{"compound": "cubic scandium molybdenum fluoride (ScMoF6)", "space_group": "Fm-3m, No. 225", "system": "(110) slab, terminated by half a layer of F over ScMoF2, from the bulk band edges", "method": "r2SCAN+U", "surface EA [eV]": 3.98}